Simulation summary

NbTaC$_2$ (R$\bar{3}$m) by r2SCAN → magnitude of the Nb quadrupole coupling constant 1.85 MHz, position of the highest-frequency peak in the niobium NQR spectrum 0.308 MHz, C-site V$_{zz}$ 0.01 ×10²¹ V/m²
CaGd2B10O19 (C2) by r2SCAN → magnitude of the Gd quadrupole coupling constant 465 MHz, position of the highest-frequency peak in the gadolinium NQR spectrum 239 MHz
C$_7$H$_6$BrN$_3$O (P$\bar{1}$) by r²SCAN+rVV10 → magnitude of the Br quadrupole coupling constant 557 MHz, position of the highest-frequency peak in the bromine NQR spectrum 279 MHz
Al$_3$CoHf$_2$ (P6$_3$/mmc) by r2SCAN → magnitude of the Co quadrupole coupling constant 27.1 MHz, position of the highest-frequency peak in the cobalt NQR spectrum 5.80 MHz, Al-site V$_{zz}$ -1.38 ×10²¹ V/m², EFG asymmetry parameter η at the Al site 0.35, magnitude of the Al quadrupole coupling constant 4.90 MHz, position of the highest-frequency peak in the aluminum NQR spectrum 1.44 MHz
AlCu$_2$ (I4/mmm) by r2SCAN → magnitude of the Al quadrupole coupling constant 1.97 MHz, position of the highest-frequency peak in the aluminum NQR spectrum 0.591 MHz
MnTl$_2$I$_2$Br$_4$ (C2/m) by r²SCAN+U+rVV10 → magnitude of the Br quadrupole coupling constant 220 MHz, position of the highest-frequency peak in the bromine NQR spectrum 110 MHz
Cs2SbH (Pnma) by r²SCAN+rVV10 → magnitude of the Sb quadrupole coupling constant 626 MHz, position of the highest-frequency peak in the antimony NQR spectrum 188 MHz, H-site V$_{zz}$ 1.05 ×10²¹ V/m², EFG asymmetry parameter η at the H site 0.01, magnitude of the H quadrupole coupling constant 0.072 MHz, position of the highest-frequency peak in the hydrogen NQR spectrum 0.054 MHz
CuC$_{10}$N$_3$H$_9$Cl$_2$ (C2) by r²SCAN+rVV10 → magnitude of the Cl quadrupole coupling constant 23.9 MHz, position of the highest-frequency peak in the chlorine NQR spectrum 12.0 MHz
TiNaRbO$_3$ (C2/c) by r2SCAN → magnitude of the Na quadrupole coupling constant 2.10 MHz, position of the highest-frequency peak in the sodium NQR spectrum 1.05 MHz, Ti-site V$_{zz}$ -1.92 ×10²¹ V/m², EFG asymmetry parameter η at the Ti site 0.75, magnitude of the Ti quadrupole coupling constant 11.5 MHz, position of the highest-frequency peak in the titanium NQR spectrum 2.31 MHz
GaPtBa (P2$_1$3) by r2SCAN → magnitude of the Ga quadrupole coupling constant 50.0 MHz, position of the highest-frequency peak in the gallium NQR spectrum 25.0 MHz
Mg$_4$ZnO$_6$H$_2$ (P$\bar{3}$m1) by r²SCAN+rVV10 → magnitude of the H quadrupole coupling constant 0.319 MHz, position of the highest-frequency peak in the hydrogen NQR spectrum 0.239 MHz
MgBiNaCl$_6$ (P$\bar{3}$1c) by r²SCAN+rVV10 → magnitude of the Bi quadrupole coupling constant 46.5 MHz, position of the highest-frequency peak in the bismuth NQR spectrum 7.75 MHz, Mg-site V$_{zz}$ 0.00 ×10²¹ V/m², Cl-site V$_{zz}$ -8.41 ×10²¹ V/m², EFG asymmetry parameter η at the Cl site 0.81, magnitude of the Cl quadrupole coupling constant 16.6 MHz
VMgB$_3$ (Cmcm) by r2SCAN → magnitude of the V quadrupole coupling constant 3.66 MHz, position of the highest-frequency peak in the vanadium NQR spectrum 0.728 MHz
Ce$_2$SrBaO$_6$ (P2$_1$/m) by r2SCAN → magnitude of the Sr quadrupole coupling constant 50.3 MHz, position of the highest-frequency peak in the strontium NQR spectrum 8.38 MHz
GaAu$_6$Mn$_2$ (P4$_2$/mnm) by r2SCAN → magnitude of the Ga quadrupole coupling constant 11.2 MHz, position of the highest-frequency peak in the gallium NQR spectrum 5.92 MHz
VKO$_2$F$_2$ (P2$_1$/m) by r2SCAN → magnitude of the V quadrupole coupling constant 4.72 MHz, position of the highest-frequency peak in the vanadium NQR spectrum 0.927 MHz
rubidium hyperoxide (Immm) by r2SCAN → magnitude of the O quadrupole coupling constant 15.0 MHz, position of the highest-frequency peak in the oxygen NQR spectrum 4.03 MHz
Sc$_2$La$_2$Ge$_2$O (I4/mmm) by r2SCAN → magnitude of the Sc quadrupole coupling constant 14.0 MHz, position of the highest-frequency peak in the scandium NQR spectrum 3.01 MHz, Ge-site V$_{zz}$ 0.33 ×10²¹ V/m², EFG asymmetry parameter η at the Ge site 0.00, magnitude of the Ge quadrupole coupling constant 1.54 MHz, position of the highest-frequency peak in the germanium NQR spectrum 0.257 MHz
SnZnCu$_2$Te$_2$Se$_2$ (C2) by r²SCAN+rVV10 → magnitude of the Zn quadrupole coupling constant 2.13 MHz, position of the highest-frequency peak in the zinc NQR spectrum 0.613 MHz, Sn-site V$_{zz}$ 2.31 ×10²¹ V/m², EFG asymmetry parameter η at the Sn site 0.96, Te-site V$_{zz}$ 40.9 ×10²¹ V/m², EFG asymmetry parameter η at the Te site 0.37
N3S3F3 (R-3) by r²SCAN+rVV10 → magnitude of the S quadrupole coupling constant 41.4 MHz, position of the highest-frequency peak in the sulfur NQR spectrum 21.4 MHz, F-site V$_{zz}$ 23.1 ×10²¹ V/m², EFG asymmetry parameter η at the F site 0.03
NbTi$_2$Ge$_6$ (C222) by r2SCAN → magnitude of the Nb quadrupole coupling constant 9.83 MHz, position of the highest-frequency peak in the niobium NQR spectrum 1.64 MHz
PtPd$_2$Ti (P4/mmm) by r2SCAN → magnitude of the Pd quadrupole coupling constant 113 MHz, position of the highest-frequency peak in the palladium NQR spectrum 33.5 MHz
Be$_2$CsPH$_2$ (Cmcm) by r2SCAN → magnitude of the H quadrupole coupling constant 0.046 MHz, position of the highest-frequency peak in the hydrogen NQR spectrum 0.039 MHz
Cu$_4$ZrSc$_2$Ge$_4$ (Immm) by r2SCAN → magnitude of the Zr quadrupole coupling constant 11.5 MHz, position of the highest-frequency peak in the zirconium NQR spectrum 3.39 MHz, Cu-site V$_{zz}$ -1.70 ×10²¹ V/m², EFG asymmetry parameter η at the Cu site 0.08, magnitude of the Cu quadrupole coupling constant 9.03 MHz, position of the highest-frequency peak in the copper NQR spectrum 4.52 MHz
Zr3Ru3Ge2B (P-62m) by r2SCAN → magnitude of the Ru quadrupole coupling constant 58.3 MHz, position of the highest-frequency peak in the ruthenium NQR spectrum 16.3 MHz, Ge-site V$_{zz}$ -0.30 ×10²¹ V/m², EFG asymmetry parameter η at the Ge site 0.00, magnitude of the Ge quadrupole coupling constant 1.40 MHz, position of the highest-frequency peak in the germanium NQR spectrum 0.233 MHz
AuSc$_4$SbO (Cmcm) by r2SCAN → magnitude of the O quadrupole coupling constant 1.61 MHz, position of the highest-frequency peak in the oxygen NQR spectrum 0.484 MHz
RhNbBaAs$_2$ (I$\bar{4}$m2) by r2SCAN → magnitude of the Nb quadrupole coupling constant 55.3 MHz, position of the highest-frequency peak in the niobium NQR spectrum 9.22 MHz, Rh-site V$_{zz}$ 6.73 ×10²¹ V/m², EFG asymmetry parameter η at the Rh site 0.00, As-site V$_{zz}$ 9.05 ×10²¹ V/m², EFG asymmetry parameter η at the As site 0.55
HfZr6Bi2 (P-62m) by r2SCAN → magnitude of the Bi quadrupole coupling constant 76.4 MHz, position of the highest-frequency peak in the bismuth NQR spectrum 12.7 MHz
SnMgSrBr$_6$ (P4$_2$nm) by r²SCAN+rVV10 → magnitude of the Mg quadrupole coupling constant 1.43 MHz, position of the highest-frequency peak in the magnesium NQR spectrum 0.390 MHz, Sn-site V$_{zz}$ -1.70 ×10²¹ V/m², EFG asymmetry parameter η at the Sn site 0.37
ZnPdCaSi$_2$ (I$\bar{4}$m2) by r2SCAN → magnitude of the Pd quadrupole coupling constant 22.4 MHz, position of the highest-frequency peak in the palladium NQR spectrum 6.73 MHz, Zn-site V$_{zz}$ -1.24 ×10²¹ V/m², EFG asymmetry parameter η at the Zn site 0.00, magnitude of the Zn quadrupole coupling constant 3.66 MHz, position of the highest-frequency peak in the zinc NQR spectrum 1.10 MHz
BiLaSe (P4/nmm) by r²SCAN+rVV10 → magnitude of the Bi quadrupole coupling constant 939 MHz, position of the highest-frequency peak in the bismuth NQR spectrum 156 MHz, Se-site V$_{zz}$ -6.17 ×10²¹ V/m², EFG asymmetry parameter η at the Se site 0.00
MgZr6Sb2 (P-62m) by r2SCAN → magnitude of the Sb quadrupole coupling constant 67.2 MHz, position of the highest-frequency peak in the antimony NQR spectrum 20.1 MHz